{"formula": "Ga6RhCa2", "sg": "C2/m", "xc": "DFT (r2SCAN)", "second-order elastic constant C46 [GPa]": 14.0}
{"formula": "SrEuPBr", "sg": "R3m", "xc": "r²SCAN+rVV10", "J_s [T]": 0.68, "spin polarization ratio at the Fermi level [%]": 97}
{"formula": "NpCoCaO6", "sg": "P-31c", "xc": "r²SCAN shifted to the HSE06 gap+SOC", "computed absorption threshold measured from the band-gap energy [eV]": 0.13, "energy at which direct absorption first reaches 10 per micrometre [eV]": 2.95, "direct contribution to the absorption coefficient at 589 nm [per μm]": 0.00, "η_max of an ideal 0.5 μm thick solar cell (direct transitions only) [%]": 11.8}
{"formula": "Cd2Pb4TeSSe4", "sg": "C2", "case": "(100) biaxial strain, ε = -1.6%", "xc": "hybrid DFT (HSE06)", "a [angstrom]": 7.563, "b-axis lattice constant [angstrom]": 12.58, "c-axis length [angstrom]": 7.334, "mass density [g/cm3]": 7.750, "mean NN distance [angstrom]": 2.875, "minimum distance from Se to its nearest neighbors [angstrom]": 2.749}
{"formula": "ZrGe2", "sg": "Cmcm", "xc": "LDA (VWN)", "average DOS within approximately ±0.2 eV of the Fermi level [states/eV per atom]": 0.274}
{"formula": "AuPt2Ba", "sg": "R-3m", "case": "(10-17) slab", "xc": "DFT (r2SCAN)", "work function Φ [eV]": 2.46}
{"formula": "Sn2AsTe", "sg": "R-3m", "case": "(11-20) slab, 8.4 Å thick film", "xc": "DFT (PBEsol)", "work function Φ [eV]": 4.64}
{"formula": "V2Nb3Ge3", "sg": "P63/mcm", "xc": "DFT (r2SCAN)", "DOS(E_F) [per eV per atom]": 0.59}
{"formula": "Er2BiTe", "sg": "R-3m", "case": "on the lattice of Y2BiTe", "xc": "SevenNet-l3i5 (machine-learned potential)", "remark": "without LO-TO splitting", "highest phonon wavenumber at q = 0 (without LO–TO splitting) [1/cm]": 88}
{"formula": "Sm2PrCs3Se6", "sg": "C2/m", "xc": "r²SCAN+rVV10 shifted to the HSE06 gap", "remark": "4f levels left out", "energy at which direct absorption first reaches 1 per micrometre [eV]": 3.13, "computed absorption threshold measured from the band-gap energy [eV]": 0.57, "energy at which direct absorption first reaches 10 per micrometre [eV]": 3.24, "direct contribution to the absorption coefficient at 589 nm [per μm]": 0.00, "η_max of an ideal 0.5 μm thick solar cell (direct transitions only) [%]": 2.7}
{"formula": "GaAlN2", "sg": "Pmmn", "case": "-3% biaxial strain in the (100) plane, other dimensions held", "xc": "DFT (r2SCAN)", "mean NN distance [angstrom]": 1.997, "minimum distance from N to its nearest neighbors [angstrom]": 1.992, "maximum first-shell bond length around nitrogen [angstrom]": 2.083}
{"formula": "Te3Br", "sg": "P-1", "xc": "r²SCAN+rVV10", "E_hull [meV/atom]": 43, "crystal binding energy relative to isolated atoms [eV atom⁻¹]": 2.34, "mass density [g/cm3]": 5.21, "formation energy per atom including spin-orbit coupling [eV atom⁻¹]": -0.091}
{"formula": "L12 GaFe3", "sg": "Pm-3m", "xc": "DFT (r2SCAN)", "Drude plasma frequency [eV]": 3.73, "root-mean-square Fermi velocity [×10⁵ m/s]": 4.09, "electrical resistivity times electron MFP [×10⁻¹⁶ Ω m²]": 16.3, "current spin polarisation P [%]": 13}
{"formula": "W3MoS2Se6", "sg": "P3m1", "xc": "HSE06+D3(BJ)", "computed lowest direct band-gap energy E_dir [eV]": 1.270}
{"formula": "NpY2Cs3Te6", "sg": "C2/m", "xc": "r²SCAN+rVV10", "electron band mass [m₀]": 0.49}
{"formula": "CaGe3Te4", "sg": "Pm", "xc": "DFT (PBEsol)", "remark": "doubtful", "electron band mass [m₀]": 0.19}
{"formula": "La3Pd2CuIn3", "sg": "P-62m", "case": "(11-21) surface, ending in half a plane of CuIn over 2 Pd", "xc": "DFT (r2SCAN)", "work function Φ [eV]": 3.52}
{"formula": "half-Heusler NiYSb", "case": "(001) biaxial strain, ε = -1.6%", "xc": "DFT (LDA)", "remark": "doubtful: the gap is so narrow that the bands may be inverted", "electron band mass [m₀]": 0.75}
{"formula": "FePd12Cu6", "sg": "R-3", "xc": "DFT (r2SCAN)", "Drude plasma frequency [eV]": 3.57, "root-mean-square Fermi velocity [×10⁵ m/s]": 3.39, "electrical resistivity times electron MFP [×10⁻¹⁶ Ω m²]": 17.9, "ω_p,min [eV]": 3.09, "largest principal value of ω_p [eV]": 4.38, "ρλ product along the best axis [×10⁻¹⁶ Ω m²]": 12.6}
{"formula": "NaAlF4", "sg": "Cmcm", "case": "electrons", "xc": "HSE06+SOC", "Seebeck coefficient at 900 K and a carrier concentration of 1e+18 cm⁻³ [μV K⁻¹]": -565, "Seebeck coefficient at 900 K and a carrier concentration of 1e+19 cm⁻³ [μV K⁻¹]": -368, "Seebeck coefficient at 900 K and a carrier concentration of 1e+20 cm⁻³ [μV K⁻¹]": -181}
{"formula": "CoSb2O3Br2", "sg": "P-1", "xc": "LDA+U", "remark": "not the ground state", "net magnetization [μB/atom]": 0.38}
{"formula": "NiCoSi4", "sg": "P4/mmm", "xc": "DFT (r2SCAN)", "net magnetization [μB/atom]": 0.00}
{"formula": "antipovite (Cu5O10P2)", "xc": "DFT (r2SCAN)", "largest on-site spin moment (sphere-integrated) [Bohr magnetons]": 0.65}
{"formula": "SnZrIr2", "sg": "P63/mmc", "xc": "DFT (r2SCAN)", "bare Drude plasma energy [eV]": 4.36, "lowest principal unscreened plasma frequency [eV]": 3.40, "position of the lowest plasmon resonance [eV]": 13.94, "fraction of incident sunlight absorbed by an opaque specimen [%]": 48, "luminous transmittance T_lum for a 10 nm thin film [%]": 21, "spectral width of the indefinite-permittivity range [eV]": 0.00}